Simulation summary

When VAl3O6 [Pc] is calculated with PBE+U, the cell volume (20 atoms) is 185.2 Å³. When Cd2Mg2SSe3 [P3m1] is calculated with r2SCAN meta-GGA, the cell volume is 213.4 Å³ and the number of formula units Z is 1. We ran r2SCAN meta-GGA on Ca1 H5 Rh1 Sr1 [Imm2] and found that its cell volume is 203.8 Å³, its number of atoms in the cell is 16 and its volume per atom is 12.74 Å³. We ran PET-MAD-S 1.6 (machine-learned potential) on Au3 Nb1 Te4 [P-43m] and found that its cell volume is 243.5 Å³ and its number of formula units Z is 1. When Mo5Ni [C2/m] is calculated with MACE-MPA-0 (machine-learned potential), the cell volume (12 atoms) is 180.9 Å³. When Ag2 Al3 La2 [C2/m] is calculated with r2SCAN meta-GGA, the cell volume is 317.4 Å³ and the number of atoms in the cell is 14. We ran r2SCAN meta-GGA on Co1 Ni1 Pb2 Zr2 [P-4m2] and found that its cell volume (Z = 1) is 120.2 Å³. We ran r2SCAN meta-GGA on Si8 Ta1 Ti2 V1 [C222] and found that its cell volume (Z = 2) is 329.3 Å³. We ran vdW-DF2 on Cu1 K1 Mo1 N2 [P-4m2] and found that its cell volume (5 atoms) is 88.77 Å³. We ran r2SCAN+rVV10+SOC on Br2 Ca1 Hg1 [R-3m] and found that its cell volume (hexagonal axes) is 410.6 Å³, its number of atoms in the cell is 12 and its volume per atom is 34.21 Å³. We ran HSE06 hybrid DFT on K1 Mo3 Te3 [P63/m] and found that its cell volume (14 atoms) is 383.5 Å³. When AlGa2N3 [Cmc21] is calculated with DFT (PBEsol), the cell volume is 265.4 Å³ and the number of atoms in the cell is 24. We ran r2SCAN meta-GGA on Ta12InGa3SnC8 [P3m1] and found that its cell volume is 345.0 Å³ and its number of formula units Z is 1. We ran DFT (PBEsol) on Mg3 S2 Te1 [Immm] and found that its cell volume is 242.2 Å³ and its number of atoms in the cell is 12. We ran DFT (PBE) on CuPt-ordered InGaSb2 and found that its cell volume (hexagonal axes) is 399.3 Å³ and its number of atoms in the cell is 12. When Mn2FeMoO6 [R3] is calculated with r2SCAN meta-GGA (remark: doubtful: the run may have ended in a false, metastable or unconverged electronic or spin state), the cell volume (hexagonal axes) is 313.7 Å³ and the number of formula units Z is 3. We ran r2SCAN meta-GGA on Ga2 La3 Si1 [Pnma] and found that its cell volume (Z = 4) is 671.0 Å³ and its volume per atom is 27.96 Å³. We ran DFT (PBEsol) on Cd1 Pb3 Se1 Te3 [P4/mmm] and found that its cell volume (Z = 1) is 245.3 Å³. When TaNbC [Cm] is calculated with mBEEF, the cell volume (18 atoms) is 244.9 Å³. When YAl [Pm-3m] is calculated with SevenNet-l3i5 (machine-learned potential), the cell volume is 46.88 Å³ and the number of atoms in the cell is 2. We ran PET-MAD-S 1.6+D3(BJ) (machine-learned potential) on Cs1 F7 Lu1 Y1 [Amm2] and found that its cell volume is 342.4 Å³ and its number of atoms in the cell is 20. When Al1 B1 O5 V1 [P21/c] is calculated with r2SCAN+U, the cell volume is 337.6 Å³ and the number of formula units Z is 4. We ran PET-OMat-S (machine-learned potential) on Bi2 O1 Te2 [Cmc21] and found that its cell volume (20 atoms) is 600.4 Å³. When HfOs [Pm-3m] is calculated with r2SCAN meta-GGA, the cell volume (2 atoms) is 34.14 Å³. When Ga6 Nd1 Pd1 [P4/mmm] is calculated with DFT (PBEsol), the cell volume (8 atoms) is 146.6 Å³. We ran DFT (PBE) on Fe2 Ni2 Pt1 [P4/m] and found that its cell volume (10 atoms) is 123.8 Å³. We ran SevenNet-0 (machine-learned potential) on Nb1 O6 Sn1 Sr2 [P4/mmm] and found that its cell volume (10 atoms) is 139.5 Å³. We ran DFT (PBEsol) on GdYIr3Ga [R3m] and found that its cell volume (hexagonal axes) is 316.1 Å³ and its number of formula units Z is 3. When Ba3 Pb4 [Immm] is calculated with r2SCAN meta-GGA, the cell volume (Z = 2) is 574.6 Å³ and the volume per atom is 41.04 Å³. We ran PET-OMat-S (machine-learned potential) on Cs1 I4 Li2 Rb1 [Imm2] and found that its cell volume is 685.2 Å³ and its number of formula units Z is 2. We ran r2SCAN0 on Cd1 Ge1 In1 Se4 Tl1 [I222] and found that its cell volume is 439.9 Å³ and its number of atoms in the cell is 16. When Co1 Ir1 O3 [P63/mmc] is calculated with r2SCAN+U, the cell volume (Z = 2) is 110.1 Å³.